Computed values

* BiCuOTe (P4/nmm): r²SCAN with spin–orbit coupling (remark: The undoped crystal's own electrons and holes change the coefficient by 10 μV/K or more up to 10²⁰ per cm³ at 300 K, up to 10²⁰ at 600 K and up to 10²¹ at 900 K, and the second set's often at heavier doping and lower temperature too. Those values, of which some even have their sign reversed, hang on the overlap, and on giving electrons and holes the same relaxation time. r2SCAN can close a real gap. HSE06 gives these bands a gap of 0.20 eV) intrinsic carrier concentration at 300 K 4.2e+19 per cm³, intrinsic carrier concentration at 600 K 1.1e+20 per cm³, intrinsic carrier concentration at 900 K 2.2e+20 per cm³
* AgIn2PSe2 (I-4m2): r²SCAN with spin–orbit coupling (remark: The undoped crystal's own electrons and holes change the coefficient by 10 μV/K or more up to 10¹⁹ per cm³ at 600 K and up to 10¹⁹ at 900 K, and the second set's often at heavier doping and lower temperature too. Those values, of which some even have their sign reversed, hang on the gap, and on giving electrons and holes the same relaxation time. r2SCAN usually makes a gap too narrow. HSE06 gives these bands a gap of 0.81 eV) intrinsic carrier concentration at 300 K 4.7e+15 per cm³, intrinsic carrier concentration at 600 K 4.6e+17 per cm³, intrinsic carrier concentration at 900 K 3e+18 per cm³
* CaP (P-62m): r²SCAN with spin–orbit coupling (remark: The undoped crystal's own electrons and holes change the coefficient by 10 μV/K or more up to 10¹⁸ per cm³ at 600 K and up to 10¹⁹ at 900 K, and the second set's often at heavier doping and lower temperature too. Those values, of which some even have their sign reversed, hang on the gap, and on giving electrons and holes the same relaxation time. r2SCAN usually makes a gap too narrow. HSE06 gives these bands a gap of 0.97 eV) intrinsic carrier concentration at 300 K 1.7e+14 per cm³, intrinsic carrier concentration at 600 K 1.9e+17 per cm³, intrinsic carrier concentration at 900 K 2.9e+18 per cm³
* AgSiY (P-62m): r²SCAN with spin–orbit coupling (remark: The undoped crystal's own electrons and holes change the coefficient by 10 μV/K or more up to 10²⁰ per cm³ at 300 K, up to 10²¹ at 600 K and up to 10²¹ at 900 K, and the second set's often at heavier doping and lower temperature too. Those values, of which some even have their sign reversed, hang on the overlap, and on giving electrons and holes the same relaxation time. r2SCAN can close a real gap. HSE06 gives these bands no gap) intrinsic carrier concentration at 300 K 2.4e+20 per cm³, intrinsic carrier concentration at 600 K 3.1e+20 per cm³, intrinsic carrier concentration at 900 K 4.1e+20 per cm³
* Au2O(SeO3)2 (Pba2): r²SCAN with spin–orbit coupling (remark: The undoped crystal's own electrons and holes change the coefficient by 10 μV/K or more up to 10¹⁸ per cm³ at 900 K, and the second set's often at heavier doping and lower temperature too. Those values hang on the gap, and on giving electrons and holes the same relaxation time. r2SCAN usually makes a gap too narrow. HSE06 gives these bands a gap of 3.03 eV; The holes are so heavy that they may hop rather than move in bands, which the calculation assumes) intrinsic carrier concentration at 900 K 1.9e+16 per cm³
* Ag2BiLaO2Se2 (P4mm): r²SCAN with spin–orbit coupling (remark: The undoped crystal's own electrons and holes change the coefficient by 10 μV/K or more up to 10¹⁸ per cm³ at 600 K and up to 10²⁰ at 900 K, and the second set's often at heavier doping and lower temperature too. Those values, of which some even have their sign reversed, hang on the gap, and on giving electrons and holes the same relaxation time. r2SCAN usually makes a gap too narrow. HSE06 gives these bands a gap of 0.92 eV) intrinsic carrier concentration at 300 K 4.9e+14 per cm³, intrinsic carrier concentration at 600 K 3.4e+17 per cm³, intrinsic carrier concentration at 900 K 3.9e+18 per cm³
* CuIn3P2S2 (P-4m2): r²SCAN with spin–orbit coupling (remark: The undoped crystal's own electrons and holes change the coefficient by 10 μV/K or more up to 10¹⁸ per cm³ at 300 K, up to 10¹⁹ at 600 K and up to 10²⁰ at 900 K, and the second set's often at heavier doping and lower temperature too. Those values, of which some even have their sign reversed, hang on the gap, and on giving electrons and holes the same relaxation time. r2SCAN usually makes a gap too narrow. HSE06 gives these bands a gap of 1.02 eV) intrinsic carrier concentration at 300 K 2.8e+16 per cm³, intrinsic carrier concentration at 600 K 1.4e+18 per cm³, intrinsic carrier concentration at 900 K 6.9e+18 per cm³
* As2BaCaMg (Cmc2_1): r²SCAN with spin–orbit coupling (remark: The undoped crystal's own electrons and holes change the coefficient by 10 μV/K or more up to 10¹⁸ per cm³ at 900 K, and the second set's often at heavier doping and lower temperature too. Those values hang on the gap, and on giving electrons and holes the same relaxation time. r2SCAN usually makes a gap too narrow. HSE06 gives these bands a gap of 1.19 eV) intrinsic carrier concentration at 600 K 2.6e+15 per cm³, intrinsic carrier concentration at 900 K 1.3e+17 per cm³
* BaN2Ti (P4/nmm): HSE06 with spin–orbit coupling intrinsic carrier concentration at 900 K 3.9e+15 per cm³
* stannite Cu2MgSe4Sn: HSE06 with spin–orbit coupling intrinsic carrier concentration at 600 K 2.9e+15 per cm³, intrinsic carrier concentration at 900 K 1.2e+17 per cm³
* CuSnIrS4 (Imma): r²SCAN with spin–orbit coupling (remark: The undoped crystal's own electrons and holes change the coefficient by 10 μV/K or more up to 10¹⁹ per cm³ at 900 K, and the second set's often at heavier doping and lower temperature too. Those values hang on the gap, and on giving electrons and holes the same relaxation time. r2SCAN usually makes a gap too narrow. HSE06 gives these bands a gap of 1.54 eV) intrinsic carrier concentration at 600 K 9.8e+15 per cm³, intrinsic carrier concentration at 900 K 4.5e+17 per cm³
* monoclinic AsSi: HSE06 with spin–orbit coupling intrinsic carrier concentration at 900 K 1.1e+16 per cm³